First-principles data

calcium ferrite-type SrIn2O4 by PET-MAD corrected by r²SCAN, by thermodynamic integration -> melting point 1813 K, heat of fusion by a potential corrected by DFT 133.7 kJ/mol, change of volume on melting by a potential corrected by DFT 16.3 %
Zr5NiSb3 [P63/mcm] by PET-OMat corrected by r²SCAN, by thermodynamic integration -> melting point 2041 K, heat of fusion by a potential corrected by DFT 305.1 kJ/mol, change of volume on melting by a potential corrected by DFT 9.2 %